crystal; space group; functional; result
Ti6RhPd5; Immm; r2SCAN; net spin moment 0.00 μB/atom
double perovskite Ca2CrSbO6; -; r2SCAN+U; "vibrational Helmholtz free energy at 50 K 67 meV per atom; vibrational Helmholtz free energy at 100 K 66 meV per atom; vibrational Helmholtz free energy at 200 K 59 meV per atom; vibrational Helmholtz free energy at 298 K 44 meV per atom; vibrational Helmholtz free energy at 600 K -37 meV per atom; vibrational Helmholtz free energy at 1000 K -200 meV per atom"